DFT results

Q: What does r2SCAN+rVV10 give for Si₂TeS₃ in C2, monoclinic?
A: The total magnetic moment per formula unit is 0.00 μB.

Q: What does BEEF-vdW give for VSn₃SSe₇ in Cm, monoclinic (remark: another spin order may be lower)?
A: The total magnetic moment per formula unit is 0.82 μB.

Task: estimate the DFT (r2SCAN) result for B2 PdCu in Pm-3m, cubic.
Answer: total magnetic moment per formula unit 0.00 μB

Task: estimate the HISS result for TbPo in Fm-3m, cubic (remark: other calculations of this phase find no net moment).
Answer: total magnetic moment per formula unit 6.28 μB

Task: estimate the r2SCAN0 result for Ca7Ag(O2)8 in P1 (remark: the magnetic order is undecided).
Answer: total magnetic moment per formula unit 1.00 μB

Q: What does hybrid DFT (HSE06) give for KCuSe in P4/nmm, tetragonal?
A: The total magnetic moment per formula unit is 0.00 μB.

Task: estimate the DFT (PBEsol) result for MnCaSe₂ in R-3m, rhombohedral (remark: not the ground state).
Answer: total magnetic moment per formula unit 5.00 μB

Task: estimate the DFT (r2SCAN) result for WPt₂Co in Cmmm, orthorhombic (remark: another spin order may be lower).
Answer: total magnetic moment per formula unit 2.43 μB

Task: estimate the DFT (r2SCAN) result for Co₂CrGa Heusler alloy.
Answer: total magnetic moment per formula unit 3.10 μB

Q: What does DFT (r2SCAN) give for InSnBi₇ in R-3m, rhombohedral?
A: The total magnetic moment per formula unit is 0.00 μB.

Q: What does hybrid DFT (HSE06) give for Hf₂VS₃Se₃ in P3m1, trigonal (remark: another spin order may be lower)?
A: The total magnetic moment per formula unit is 1.05 μB.

Task: estimate the DFT (r2SCAN) result for Li₇Si₂ in P-6m2, hexagonal.
Answer: total magnetic moment per formula unit 0.00 μB

Q: What does DFT (PBEsol) give for MnFe₃PtNi₃ in P4mm, tetragonal (remark: another spin order may be lower)?
A: The total magnetic moment per formula unit is 13.63 μB.

Q: What does DFT (r2SCAN) give for TiZn4 in Imma?
A: The total magnetic moment per formula unit is 0.00 μB.

Task: estimate the DFT (r2SCAN) result for CaNd₂Ta₂N₆ in I4/mmm, tetragonal (remark: 4f moments left out).
Answer: total magnetic moment per formula unit 0.00 μB

Task: estimate the DFT (PBE) result for LiCuMn3O12 in P1.
Answer: total magnetic moment per formula unit 1.00 μB

Task: estimate the DFT (r2SCAN) result for V₃SnN in Cmcm, orthorhombic.
Answer: total magnetic moment per formula unit 0.00 μB

Task: estimate the DFT (LDA) result for TiWS2Te2 in P-6m2.
Answer: total magnetic moment per formula unit 0.00 μB

Q: What does DFT (r2SCAN) give for L12 HfIr₃?
A: The total magnetic moment per formula unit is 0.00 μB.

Task: estimate the DFT (r2SCAN) result for Pt₃AgO in P2₁/c, monoclinic (remark: the magnetic order is undecided).
Answer: total magnetic moment per formula unit 0.55 μB

Q: What does DFT (r2SCAN) give for Gd₂MgGa₂ in P4/mbm, tetragonal?
A: The total magnetic moment per formula unit is 0.00 μB.

Q: What does DFT (r2SCAN) give for Ca2FeCr2TiO8 in Pmn21 (remark: the magnetic order is undecided)?
A: The total magnetic moment per formula unit is 2.00 μB.

Q: What does DFT (r2SCAN) give for Cr(SO4)Cl in P4/nmm?
A: The total magnetic moment per formula unit is 0.00 μB.

Task: estimate the DFT (r2SCAN) result for FeMn₂CoAl₂ in I4/mmm, tetragonal (remark: another spin order may be lower).
Answer: total magnetic moment per formula unit 10.63 μB

Task: estimate the DFT (r2SCAN) result for Er3InO in Pm-3m (remark: another spin order may be lower).
Answer: total magnetic moment per formula unit 7.89 μB

Q: What does r2SCAN+rVV10 give for arsenopyrite (FeAsS)?
A: The total magnetic moment per formula unit is 0.00 μB.

Task: estimate the r2SCAN+rVV10 result for Sn5Se7 in C2/m.
Answer: total magnetic moment per formula unit 0.00 μB

Task: estimate the LAK result for IrCoCuAl₃ in P4mm, tetragonal (remark: another spin order may be lower).
Answer: total magnetic moment per formula unit 0.55 μB

Q: What does DFT (r2SCAN) give for Rb3MnCr4Sb2O14 in P-1?
A: The total magnetic moment per formula unit is 0.00 μB.

Q: What does DFT (r2SCAN) give for MnSn₂ in I4/mcm, tetragonal (remark: in its own antiferromagnetic order)?
A: The total magnetic moment per formula unit is 0.00 μB.

Q: What does DFT (r2SCAN) give for Sc₂O₃ in R-3m, rhombohedral?
A: The total magnetic moment per formula unit is 0.00 μB.

Q: What does DFT (PBEsol) give for CoPt₆Sn in P4/mmm, tetragonal (remark: another spin order may be lower)?
A: The total magnetic moment per formula unit is 3.51 μB.